DFT results

Crystal  Functional  Conventional cell volume [Å³]  Number of formula units Z  Volume per atom [Å³]
orthorhombic strontium hydride  PET-OMat-S+D3(BJ) (machine-learned potential)  172.3  4  14.36